{"compound": "Al1 Ga2 Sb3", "space_group": "#44", "method": "DFT-PBEsol", "unit cell volume [Å³]": 345.8, "number of formula units Z": 2, "volume per atom [Å³]": 28.82}